Simulation summary

When tetragonal Sn₂Zn₂Ba (space group P4/nmm, #129) is calculated with PET-OMat-S (machine-learned potential), the unit cell volume (10 atoms) is 264.4 Å³.
We ran r2SCAN meta-GGA on monoclinic LiHSe (space group Cc, #9) and found that its unit cell volume (12 atoms) is 218.9 Å³.
We ran DFT (PBEsol) on trigonal Be₅Hg₃S₇Se (space group P3m1, #156) and found that its cell volume V (Z = 1) is 291.9 Å³.
We ran DFT-LDA on rhombohedral Cu₂ClBr (space group R3̄m, #166) and found that its volume of the conventional unit cell (hexagonal axes) is 194.5 Å³ and its number of formula units Z is 3.
We ran MACE-MPA-0 (machine-learned potential) on PdAs2 (space group Pa-3) and found that its conventional cell volume (12 atoms) is 225.1 Å³.
We ran r2SCAN meta-GGA on trigonal Al₈P₆Te₃ (space group P3m1, #156) and found that its volume of the unit cell is 784.7 Å³ and its number of formula units Z is 2.
When orthorhombic Ge₃Si₂C (space group Imm2, #44) is calculated with PET-OMAD-S (machine-learned potential), the unit cell volume is 209.4 Å³ and the number of formula units Z is 2.
We ran r2SCAN meta-GGA on orthorhombic BePt₂Si (space group Pmn2₁, #31) and found that its volume of the unit cell (8 atoms) is 108.7 Å³ and its volume per atom is 13.59 Å³.
When rhombohedral InNbO₂ (space group R3̄m, #166) is calculated with HSE06 hybrid DFT, the cell volume (hexagonal axes, Z = 3) is 172.1 Å³.
When monoclinic AgZnPd₄Ca₄ (space group C2/m, #12) is calculated with PET-OMat-S (machine-learned potential), the cell volume V (Z = 2) is 443.2 Å³.
We ran DFT (PBEsol) on orthorhombic Bi₂Sc₄AsTe (space group Cmmm, #65) and found that its unit cell volume (Z = 2) is 386.8 Å³.
When trigonal Ga₂TeSe (space group P3m1, #156) is calculated with r2SCAN+D3(BJ), the unit cell volume is 437.3 Å³ and the number of formula units Z is 4.
When rhombohedral TaZr₃Ca₄N₈ (space group R3̄m, #166) is calculated with r2SCAN meta-GGA, the volume of the unit cell (hexagonal axes) is 619.7 Å³ and the number of formula units Z is 3.
When hexagonal V₃Ga₃N₈ (space group P6̄, #174) is calculated with DFT (PBEsol), the volume of the unit cell (Z = 1) is 179.8 Å³.
When TaZn6Al (space group P4/mmm) is calculated with DFT-LDA, the volume of the unit cell is 112.8 Å³, the number of formula units Z is 1 and the volume per atom is 14.10 Å³.
When zinc-blende NbN is calculated with DFT-LDA, the unit cell volume (Z = 4) is 103.6 Å³ and the volume per atom is 12.95 Å³.
When CuPt-ordered In₂AsSb is calculated with CHGNet 0.3.0 (machine-learned potential), the volume of the unit cell (hexagonal axes) is 392.4 Å³ and the number of formula units Z is 3.
When monoclinic ZnCu₇ (space group P2/m, #10) is calculated with MACE-MPA-0 (machine-learned potential), the unit-cell volume is 98.15 Å³ and the number of formula units Z is 1.
We ran DFT (PBEsol) on monoclinic Ni₂Ir₄WMo₅ (space group Cm, #8) and found that its volume of the conventional unit cell is 338.5 Å³, its number of formula units Z is 2 and its volume per atom is 14.11 Å³.
When trigonal GaPtSr₂Ge₂ (space group P3m1, #156) is calculated with r2SCAN+rVV10, the conventional cell volume (Z = 1) is 145.9 Å³ and the volume per atom is 24.32 Å³.
When trigonal V₂WTaS₈ (space group P3m1, #156) is calculated with r2SCAN+D3(BJ), the volume of the unit cell (12 atoms) is 217.5 Å³.
When tetragonal Ag₃Y₂La (space group P4/mmm, #123) is calculated with BEEF-vdW, the volume of the unit cell (Z = 1) is 155.0 Å³.
We ran MACE-MPA-0 (machine-learned potential) on trigonal TaZrCN (space group P3m1, #156) and found that its volume of the unit cell is 46.91 Å³, its number of formula units Z is 1 and its volume per atom is 11.73 Å³.
When YAlO3 (space group R-3c) is calculated with SevenNet-l3i5 (machine-learned potential), the cell volume (hexagonal axes) is 312.4 Å³ and the number of atoms in the cell is 30.
We ran r2SCAN+rVV10+SOC on rhombohedral ZrTeHI (space group R3m, #160) and found that its unit cell volume (hexagonal axes, 12 atoms) is 276.1 Å³ and its volume per atom is 23.01 Å³.
We ran DFT (PBEsol) on IrSi3 (space group P63mc) and found that its volume of the unit cell is 122.7 Å³ and its number of formula units Z is 2.
We ran DFT (PBEsol) on GaAlO3 (space group R-3c) and found that its unit cell volume (hexagonal axes) is 276.8 Å³, its number of formula units Z is 6 and its volume per atom is 9.228 Å³.
When CaTi2Mn2O9 (space group Pmmn) is calculated with PBE+U, the conventional cell volume is 349.4 Å³ and the number of formula units Z is 2.
When orthorhombic ZnNi₂Sc (space group Immm, #71) is calculated with HSE06 hybrid DFT, the unit cell volume (8 atoms) is 108.8 Å³.
We ran HSE06 hybrid DFT on hexagonal Ag₂K₂SeTe (space group P6̄m2, #187) and found that its unit-cell volume is 181.9 Å³ and its number of formula units Z is 1.
We ran r2SCAN meta-GGA on monoclinic Pt₆NiFe₃ (space group P2₁/m, #11) and found that its unit-cell volume is 282.0 Å³ and its number of atoms in the cell is 20.
When Y4TeS4 (space group P-1) is calculated with MACE-MPA-0 (machine-learned potential), the unit-cell volume (9 atoms) is 233.7 Å³ and the volume per atom is 25.97 Å³.